Computed values

Formula	Space group	Method	Result
Fm-3m BaF2(110) on P-4m2 Si3Ge(112) [diamond structure (110)]	-	r2SCAN+rVV10 with HSE06 band edges	valence-band edge of BaF₂ above that of Si₃Ge -5.77 eV; conduction-band edge of BaF₂ above that of Si₃Ge 2.24 eV
triclinic MgAuF₅	P1̄, no. 2	DFT-r2SCAN	average frequency weighted by the Mg partial VDOS 332 cm⁻¹; average frequency weighted by the Au partial VDOS 148 cm⁻¹; average frequency weighted by the F partial VDOS 316 cm⁻¹